Within SG4, the (001) facet of Cu₁₃Pt₂ in P1̄, #2 (10.9 Å thin film) (remark: doubtful: it includes the strain energy of another functional's geometry) is found to have a surface energy γ of 1.92 J/m². The (110) facet of CdHg₂MgTe₄ in I4̄, #82 was studied in r2SCAN, where its surface energy γ equals 0.23 J/m². The (010) facet of CdHg₂Se₅Zn₂ in Imm2, #44 (8.3 Å thin film) was studied in HSE06, where its surface energy γ equals 0.24 J/m². Within r2SCAN, the (211) facet of BiMoNb₅Sb in Pmm2, #25 is found to have a surface energy γ of 1.97 J/m². Within r²SCAN+D3(BJ)-ATM, the (10-10) surface of ScAgTe2 in P-3m1 (10.8 Å film) is found to have a surface energy γ of 0.62 J/m². Within r²SCAN+rVV10, the (011̄1) facet of Na₂SSe in P3̄m1, #164 is found to have a surface energy γ of 0.46 J/m². Within r2SCAN, the (111) surface of RhGe32Si31 in P-43m is found to have a surface energy γ of 1.37 J/m². The (133̄) facet of Cu₂SiTe₃ in Cc, #9 was studied in r²SCAN+rVV10 (remark: may be polar), where its surface energy γ equals 0.50 J/m².